{"formula": "Nb6CP2", "sg": "C2/m", "case": "(110) surface, 9.5 Å film", "xc": "HSEsol", "remark": "doubtful: it includes the strain energy of another functional's geometry", "surface energy γ [J/m2]": 3.09}
{"formula": "Y2PtCu", "sg": "Pmn21", "xc": "DFT (r2SCAN)", "n(Y 4d) per atom summed over filled states": 2.1, "occupied Y 4d band center relative to the Fermi level [eV]": -2.29, "n(Pt 5d) per atom summed over filled states": 9.0, "occupied Pt 5d band center relative to the Fermi level [eV]": -3.65, "n(Cu 3d) per atom summed over filled states": 9.7, "occupied Cu 3d band center relative to the Fermi level [eV]": -3.23}
{"formula": "rhombohedral Sc2PtAl3", "sg": "R-3m", "xc": "DFT (r2SCAN)", "CIE 1976 lightness": 80, "a*": -1, "CIE 1976 b* coordinate": 10, "chroma C*": 10}
{"formula": "monoclinic Li3Cd2IrO6", "sg": "C2/m", "xc": "DFT (r2SCAN)", "E_form [eV atom⁻¹]": -1.45}
{"formula": "orthorhombic Sc2RhCuGa4", "sg": "Amm2", "case": "(102) surface, outermost layer Sc, subsurface 2 Ga and, on the other side, outermost layer Sc, subsurface Ga", "xc": "DFT (r2SCAN)", "mean specific surface energy [J/m2]": 1.52, "mean tensile surface stress τ (in-plane average) [N/m]": 1.5}
{"formula": "trigonal LiNiAmF6", "sg": "P-31c", "xc": "r2SCAN+U shifted to the HSE06 gap", "RI at 589 nm (polarization ⊥ c)": 1.53, "refractive index nc at 589 nm": 1.54}
{"formula": "Ca2Ga2SiO6(OH)2", "sg": "I-42m", "xc": "DFT (r2SCAN)", "remark": "signs depend on the cell's orientation", "piezoelectric stress coefficient e14 [C/m2]": -0.21, "piezoelectric stress coefficient e36 [C/m2]": -0.09}
{"formula": "BaPd4Ag2", "sg": "I4/mmm", "xc": "DFT (r2SCAN)", "DOS(EF) [per eV per atom]": 0.35}
{"formula": "triclinic Ba10Cu5O17", "sg": "P-1", "xc": "DFT (r2SCAN)", "PDOS(EF) of barium 5d orbitals per eV per atom of Ba": 0.031, "PDOS(EF) of copper 3d orbitals per eV per atom of Cu": 0.54, "PDOS(EF) of oxygen 2p orbitals per eV per atom of O": 0.29}
{"formula": "cubic TaO2", "sg": "Fm-3m", "xc": "WC", "remark": "doubtful: it includes the strain energy of another functional's geometry", "E_form [eV atom⁻¹]": -2.40}
{"formula": "BaSb2Se4", "sg": "P21/c", "case": "Te on Sb's site, site 4e at 0.01 0.51 0.36, in the growth that favours it most", "xc": "r2SCAN+rVV10 with HSE06 band edges", "formation energy (EF = Eg/2) [eV]": 0.44}
{"formula": "orthorhombic CrFe2B4", "sg": "Immm", "xc": "DFT (r2SCAN)", "largest sphere-integrated spin magnetic moment [Bohr magnetons]": 1.65}
{"formula": "Ba2OTe", "sg": "P4/nmm", "case": "at 300 K", "xc": "r2SCAN+rVV10", "phonon frequency below which 50% of the heat is carried for a grain size of 100 nm [cm⁻¹]": 54, "phonon frequency below which 90% of the heat is carried for a grain size of 100 nm [cm⁻¹]": 121}
{"formula": "6H-perovskite Ba3ZnOs2O9", "xc": "DFT (r2SCAN)", "electron effective mass [m₀]": 8.90}
{"formula": "monoclinic YSb24As7S48", "sg": "Cm", "case": "spin-unpolarized", "xc": "r2SCAN+D4", "density [g/cm³]": 4.32}
{"formula": "1T-ZrSe2", "sg": "P-3m1", "case": "at 600 K", "xc": "r2SCAN+rVV10", "phononic part of the thermal conductivity [W/(m·K)]": 3.8, "monoisotopic lattice thermal conductivity [W/(m·K)]": 3.9, "κ_lat (grain size 100 nm) [W/(m·K)]": 2.7, "lattice heat diffusivity [mm²/s]": 2.4, "constant-volume heat capacity [MJ/(m³ K)]": 1.60, "heat-capacity-weighted anharmonic phonon linewidth as a percentage of frequency": 4.1}
{"formula": "RuBiO3", "sg": "Pm-3m", "case": "on the lattice of CrBiO3", "xc": "N12", "calculated bandgap [eV]": 0.00}
{"formula": "hexagonal Sr2Pd3In6", "sg": "P-62m", "xc": "DFT (r2SCAN)", "PDOS(EF) of strontium 4d orbitals per eV per atom of Sr": 0.33, "PDOS(EF) of palladium 4d orbitals per eV per atom of Pd": 0.18, "PDOS(EF) of indium 5s orbitals per eV per atom of In": 0.056, "PDOS(EF) of indium 5p orbitals per eV per atom of In": 0.44}
{"formula": "MgSi2B12", "sg": "Pnma", "case": "B vacancy, site 4c at 0.35 0.25 0.35, in the growth that favours it most", "xc": "r2SCAN with HSE06 band edges", "formation energy (EF = Eg/2) [eV]": 3.37}
{"formula": "monoclinic RbAgSeTe2", "sg": "C2/c", "xc": "DFT (r2SCAN)", "density [g/cm³]": 5.254, "mean nearest-neighbour (NN) spacing [Å]": 2.882, "lattice constant a [Å]": 7.027, "b-axis lattice constant [Å]": 11.17, "length of lattice vector c [Å]": 8.703, "β angle of the conventional unit cell [°]": 102.5}
{"formula": "Ca2RhZn6", "sg": "R-3m", "xc": "DFT (r2SCAN)", "magnetization M [μB/atom]": 0.00}
{"formula": "tetragonal CaScAs", "sg": "I4/mmm", "xc": "DFT (r2SCAN)", "remark": "the magnetic order is undecided", "maximum on-site magnetic moment [Bohr magnetons]": 0.45, "saturation magnetisation μ_0M_s [T]": 0.12, "unsigned degree of spin polarisation at EF [%]": 48, "energy of the lowest non-ferromagnetic order relative to the ferromagnetic state [meV per magnetic atom]": 0.0}
{"formula": "tetragonal Zn5In2Te8", "sg": "I-4m2", "xc": "r2SCAN+rVV10", "E_above_hull [meV/atom]": 10, "cohesive energy [eV atom⁻¹]": 2.74, "density [g/cm³]": 5.70, "formation energy with SOC [eV atom⁻¹]": -0.487}
{"formula": "tetragonal Fe5Ir4", "sg": "I4/mmm", "case": "shear strain of +1.2% between the [110] and [001] directions", "xc": "hybrid DFT (HSE06)", "remark": "not the ground state", "DOS near EF (about ±0.2 eV) [states/eV per atom]": 0.417, "spin polarization near the Fermi level [%]": 9.25, "maximum site-projected spin moment [Bohr magnetons]": 3.251}
{"formula": "trigonal SrCuO6I", "sg": "P312", "xc": "DFT (r2SCAN)", "E_form [eV atom⁻¹]": -1.21}
{"formula": "tetragonal Ga2TeSe2", "sg": "I4_1md", "case": "electron carriers", "xc": "r2SCAN + SOC", "maximum PF/τ at 300 K with a Seebeck coefficient of at least 100 μV/K in magnitude [×10¹⁰ W/(m K² s)]": 13}
{"formula": "InGaSSe2", "case": "2D slab", "xc": "LDA (VWN)", "calculated Eg^dir [eV]": 0.464}
{"formula": "orthorhombic PdAg5", "sg": "Cmmm", "xc": "DFT (r2SCAN)", "minimum Ag–Ag interatomic distance [Å]": 2.85, "nearest-neighbour Pd–Ag distance [Å]": 2.85}
{"formula": "orthorhombic Ba5In4Te4S7", "sg": "Imm2", "case": "calculated at 300 K", "xc": "r2SCAN+rVV10", "lattice thermal conductivity along the a axis [W/(m·K)]": 2.3, "lattice thermal conductivity along the b axis [W/(m·K)]": 0.76, "κ_lat (c axis) [W/(m·K)]": 0.98}
{"formula": "monoclinic ordered In0.5Ga1.5AsN", "sg": "Pm", "xc": "PET-OMAD-S (machine-learned potential)", "longitudinal acoustic velocity (polycrystalline average) [km s⁻¹]": 4.966, "transverse sound velocity vt of the polycrystalline aggregate [km s⁻¹]": 2.574, "θD^el [K]": 331.2}
{"formula": "wurtzite-derived Zn3MoN4", "case": "(110) surface", "xc": "DFT (r2SCAN)", "surface energy γ [J/m2]": 1.03}
{"formula": "orthorhombic Ca2PtP", "sg": "Amm2", "xc": "r2SCAN+SOC", "DOS near EF (about ±0.2 eV) [states/eV per atom]": 0.547, "avg. Fermi velocity vF [10⁵ m/s]": 3.007}